{"formula": "NiHf₃S₆", "sg": "No. 148", "xc": "Boltzmann transport at a constant relaxation time (r2SCAN's bands fitted to HSE06's, with spin-orbit coupling)", "Seebeck coefficient at room temperature and a hole concentration of 10²⁰ cm⁻³ in the constant relaxation time approximation [μV/K]": 69, "ratio of the maximum p-type power factor along the best axis to the worst-axis power factor at the same carrier concentration and 300 K": 1.8, "complexity factor N_v*K* at an electron doping level of 10²⁰ cm⁻³ and T = 300 K": 5.9, "p-type N_v*K* at room temperature and a carrier density of 10²⁰ cm⁻³": 11.0}